Computed values

## cubic zirconia (space group #225)
MACE-MPA-0 (machine-learned potential) results
formation energy: -3.5 eV per atom
lab value: ZrO2 (α, P21/c): formation enthalpy -1094 kJ/mol (298 K)

## orthorhombic scandium tungstate, scandium self-interstitial
r2SCAN with HSE06 band edges results
remark: further charges may be stable
transition level above valence band (+3/+2): 3.51 eV
transition level below conduction band (+3/+2): 2.24 eV
transition level above valence band (+2/+1): 4.41 eV
transition level below conduction band (+2/+1): 1.34 eV

## MnRu₅Al₆ (space group #71)
r²SCAN results
resistivity times mean free path along worst axis: 24.1 ×10⁻¹⁶ Ω m²

## CsPdPaTe₃ (space group #11)
r2SCAN+rVV10 results
site moments (Pd): -0.04 μB

## W₃MoSe₂S₆ (space group #187)
r²SCAN results
remark: signs depend on the cell's orientation
second-harmonic coefficient (d22): 9.55 pm/V

## La₅Ir₂In₂ (space group #64)
r²SCAN results
volume: 30 Å³ per atom

## Rb2NaH3SeO6 (space group R3), no spin
r²SCAN results
formation energy: -1.2 eV per atom

## Tl2HoErSe4 (space group P2/m)
r2SCAN+rVV10 results
distance to the next valence band: 1.00 eV